Within r2SCAN, TiRuRhGa [F-43m] is found to have a F_vib including zero-point energy at 50 K of 37 meV/atom, a F_vib including zero-point energy at 100 K of 35 meV/atom, a F_vib including zero-point energy at 200 K of 22 meV/atom, a F_vib including zero-point energy at 298 K of -2 meV/atom, a F_vib including zero-point energy at 600 K of -118 meV/atom and a F_vib including zero-point energy at 1000 K of -331 meV/atom.